According to HISS, CoCa8 in Fm-3m, no. 225 has a volume of the unit cell of 1426 Å³ and a number of formula units Z of 4. According to MS-B86bl, InCuRbF6 in P312, no. 149 has a volume of the unit cell (Z = 1) of 170.8 Å³. According to r²SCAN, ordered Hf0.5Zr0.5O2 in Cmmm, no. 65 has a volume of the unit cell of 152.5 Å³ and a number of atoms in the cell of 12. At the r²SCAN level, TaNF in Pmmn, no. 59 shows a volume of the unit cell of 78.54 Å³ and a number of formula units Z of 2. At the r²SCAN level, Al3Ru in Pm-3n, no. 223 shows a volume of the unit cell (8 atoms) of 115.2 Å³ and a volume per atom of 14.40 Å³. At the r²SCAN level, Pd6Mn2B in Fm-3m, no. 225 shows a volume of the unit cell of 514.8 Å³ and a number of atoms in the cell of 36. According to GGA-PBEsol, Nb6CN5 in C2/m, no. 12 has a volume of the unit cell (Z = 2) of 254.5 Å³ and a volume per atom of 10.60 Å³. According to r²SCAN, CaMgSi2 in Pnma has a volume of the unit cell (16 atoms) of 336.5 Å³ and a volume per atom of 21.03 Å³.